formula  space group  method  remark  result
La2SSe2  P-6m2  PBEsol  -  unit-cell volume (Z = 1) 169.3 Å³
Hf2GaN  R3m  PBEsol  -  volume of the unit cell (hexagonal axes, Z = 3) 181.3 Å³
Cu2Mn2Mo3O12  P2_12_12_1  r2SCAN+U  -  cell volume V (76 atoms) 995.6 Å³; volume per atom 13.10 Å³
YMgGaO4  Pnma  r2SCAN  -  cell volume V 296.0 Å³; number of formula units Z 4
Hf2NbTc3  P4/mmm  r2SCAN+rVV10  -  cell volume 99.72 Å³; number of atoms in the cell 6
Sc3N2H3  R-3m  r2SCAN  -  volume of the unit cell (hexagonal axes, Z = 3) 213.4 Å³
low cristobalite (SiO2)  -  PBE  -  unit-cell volume (12 atoms) 182.2 Å³
Mg4RhSn2  Cmmm  r2SCAN  -  volume of the unit cell 294.3 Å³; number of atoms in the cell 14
ZrTcZn  Cmcm  PBE  -  conventional cell volume (Z = 4) 208.0 Å³
ScAg2  I4/mmm  RPBE  -  conventional cell volume 118.5 Å³; number of formula units Z 2
CaPtBi  Pnma  r2SCAN  -  cell volume (Z = 4) 287.6 Å³
Cr4NiGaC2  P-6m2  r2SCAN  -  volume of the unit cell 84.59 Å³; number of atoms in the cell 8
ThBiPo  P4/nmm  r2SCAN+rVV10  -  volume of the unit cell 195.2 Å³; number of atoms in the cell 6
ZnSiPAs  I2_12_12_1  LDA  -  unit cell volume (16 atoms) 316.8 Å³
InSiS3  P-31m  HSE06+D3  -  conventional cell volume 222.7 Å³; number of formula units Z 2
Ga5AlSb3As3  P3m1  PET-OMAD-S (machine-learned potential)  -  volume of the conventional unit cell (Z = 1) 308.2 Å³
Gd3Y5O12  P1  r2SCAN  -  unit cell volume (40 atoms) 609.2 Å³; volume per atom 15.23 Å³
LiAgHgBr4  I-4  r2SCAN  -  cell volume 429.4 Å³; number of atoms in the cell 14; volume per atom 30.67 Å³
Ta3Nb7  C2/m  HSE06  -  unit cell volume 358.0 Å³; number of formula units Z 2
LaNa2BiS4  P-1  r2SCAN  -  volume of the conventional unit cell (24 atoms) 590.6 Å³
w-AlN  -  LDA  -  unit cell volume 41.08 Å³; number of atoms in the cell 4
Bi2ZnO4  P4_2/mbc  r2SCAN  -  cell volume V 452.8 Å³; number of atoms in the cell 28
CuMg2V2O8  P-1  r2SCAN+U  -  unit-cell volume 158.1 Å³; number of atoms in the cell 13; volume per atom 12.16 Å³
SrPtCl6  R-3m  rVV10  -  conventional cell volume (hexagonal axes, 24 atoms) 611.6 Å³
Cs2Hg3F8  C2/m  r2SCAN  -  cell volume (26 atoms) 575.1 Å³
MnCo3  Pm-3m  PBEsol  doubtful  volume of the unit cell (4 atoms) 40.17 Å³
GaO  Immm  PBEsol  -  volume of the unit cell (8 atoms) 107.4 Å³
SrLaLiSTe2  Cmcm  r2SCAN  -  cell volume (Z = 4) 711.1 Å³
TlF  Pmmn  SevenNet-0 (machine-learned potential)  doubtful: it relaxed to a cell whose proportions differ from the given one's by over 8%  conventional cell volume 99.84 Å³; number of formula units Z 2
BiSbSe2Te  Cm  HSE06+D3(BJ)  -  volume of the conventional unit cell 559.0 Å³; number of atoms in the cell 20
Pb4SnS4Te  I4mm  r2SCAN  -  unit cell volume 574.2 Å³; number of formula units Z 2
RbAl2Br8  C2/m  r2SCAN+rVV10  -  unit-cell volume (22 atoms) 744.3 Å³; volume per atom 33.83 Å³